{"compound": "barium lanthanum tin oxide BaLa₂SnO₆", "space_group": "R3", "system": "-1.5% uniaxial strain along [0001]", "method": "DFT-r2SCAN", "energy relative to the unstrained structure [meV per atom]": 0.822, "stress along the uniaxial loading direction (positive for tension) [GPa]": -1.021}